DFT results

[r2SCAN meta-GGA] barium zirconium oxide (Ba6ZrO8) (space group Fm-3m, No. 225), at 300 K: frequency below which heat is carried (50%) = 49 cm-1, frequency below which heat is carried (90%) = 260 cm-1
[r2SCAN+rVV10] cobalt aluminum selenide (CoAlSe3) (space group R3m, No. 160): density = 5.18 g/cm³, energy above competing phases = 78 meV/atom, cohesive energy = 3.96 eV/atom
[DFT-LDA] AgZr3 (space group I4/mmm), on the lattice of MgZr3: density of states within about 0.2 eV of the Fermi level = 1.148 states/eV per atom, mean Fermi velocity = 2.715 10⁵ m/s
[r2SCAN+rVV10 and r2SCAN] MgCd3Te4 (space group I-42m): mean longitudinal polar phonon = 22 meV
[r2SCAN meta-GGA] non-crystalline lanthanum-hafnium-oxygen (18.2 at.% La, 18.2 at.% Hf and 63.6 at.% O), boron incorporated on the hafnium site, mean over sites, Fermi level at the valence band's top, against α-rhombohedral B and hcp Hf (remark: the same calculation in HSE06 failed its lab check; a learned potential made the glass): formation energy (charge 0) = 5.75 eV, formation energy (charge -1) = 6.02 eV
[r2SCAN meta-GGA] Hf4Si3As5 (space group Pmm2): shear modulus = 80 GPa, Young's modulus = 199 GPa
[r2SCAN meta-GGA] CaRh2Cu4 intermetallic (space group I4/mmm, No. 139): unscreened plasma energy of free electrons = 4.59 eV, least unscreened plasma energy over polarisations = 4.41 eV, lowest plasmon = 9.71 eV, plasmonic quality −ε1/ε2 at 633 nm = 0.33, sunlight absorbed by an opaque piece = 38 %, daylight through a 10 nm film = 27 %
[r2SCAN meta-GGA] BaGeTeO6 (space group P-6c2, No. 188), at 600 K: median free path (heat carriers) = 16 nm, median speed (heat carriers) = 2.7 km/s, median lifetime (heat carriers) = 7.0 ps
[r2SCAN meta-GGA] Ta2V2Mo3 (space group C2/m): absorption of a small sphere in water (400 to 700 nm) = 11 μm²/μm³, absorption of a small sphere in water (700 to 1350 nm) = 4.0 μm²/μm³
[r2SCAN meta-GGA] Mg6AgAl intermetallic (space group I4/mmm, No. 139): nearest neighbours (Mg–Ag) = 2.91 Å, nearest neighbours (Mg–Al) = 2.91 Å, nearest neighbours (Mg–Mg) = 3.13 Å
[r2SCAN meta-GGA] Cs2PF6 (space group Fm-3m): longitudinal speed of sound in a polycrystal = 2.671 km/s, transverse speed of sound in a polycrystal = 1.313 km/s, elastic Debye temperature = 161.7 K
[PET-OMat-S (machine-learned potential)] Nb2PtAl3 intermetallic (space group P6_3/mmc, No. 194): lowest optical phonon at the zone centre (negative if imaginary) = 78.91 cm⁻¹